{"formula": "trigonal Sc3Y6C2N6", "sg": "P-31m", "xc": "r2SCAN+rVV10", "density [g/cc]": 5.12, "signed distance to the hull of all other phases (positive above) [meV atom⁻¹]": 98, "cohesive energy Ec [eV per atom]": 6.42, "density of states at the Fermi level [per eV per atom]": 0.05}